Simulation summary

| formula | symmetry | system | theory | remark | result |
|---|---|---|---|---|---|
| Ba2TeO5 | C2 | - | r2SCAN meta-GGA | - | static εr 7.9 |
| As2Te2Se | R-3m | hole transport | r²SCAN+SOC | The undoped crystal's own electrons and holes change the coefficient by 10 μV/K or more up to 10¹⁸ per cm³ at 600 K and up to 10¹⁹ at 900 K, and the second set's often at heavier doping and lower temperature too. Those values, of which some even have their sign reversed, hang on the gap, and on giving electrons and holes the same relaxation time. r2SCAN usually makes a gap too narrow. HSE06 gives these bands a gap of 0.61 eV | maximum power factor per unit relaxation time (PF/τ) at room temperature 22 ×10¹⁰ W/(m K² s); maximum power factor per unit relaxation time (PF/τ) at 600 K 60 ×10¹⁰ W/(m K² s) |
| Sc3PtIn3Sn2 | P-62m | - | r2SCAN meta-GGA | - | unscreened free-electron (Drude) plasma energy 3.25 eV; lowest of the three principal unscreened plasma energies 2.58 eV; energy of the lowest plasmon mode 13.33 eV; solar energy absorption of an opaque layer 48 %; luminous transmittance of a 10 nm thick film 22 %; spectral extent of optical hyperbolicity 0.00 eV |
| ZnB4O7 | Cmcm | - | r2SCAN meta-GGA | - | energy above hull (E_hull) 22 meV per atom; cohesive energy 6.26 eV atom⁻¹; ρ_calc 4.05 g/cc |
| Mn2IrRh2PtAl2 | P-4m2 | - | PBEsol+DMFT | - | maximum long-time d-shell magnetic moment in the paramagnetic phase 3.907 μ_B; largest instantaneous d-shell magnetic moment 4.018 μ_B |
| BaAl(BO3)F2 | P-62c | fluorine vacancy defect (Vac_F) | HSE06 hybrid DFT | further charges may be stable | E(+1/0) - E_VBM 6.06 eV; E_CBM - E(+1/0) 2.24 eV; E(0/-1) - E_VBM 6.38 eV; E_CBM - E(0/-1) 1.92 eV |
| MgTiF6 | R-3 | - | r²SCAN shifted to the HSE06 gap | - | long-wavelength refractive index 1.50; high-frequency dielectric constant ε∞ 2.25; n(589 nm) 1.51; optical anisotropy Δn in the long-wavelength limit 0.001; Δn(589 nm) 0.001; reciprocal dispersive power 49 |
| MoSb2 | C2/m | - | r2SCAN meta-GGA | - | density of states at the Fermi level 0.32 per eV per atom |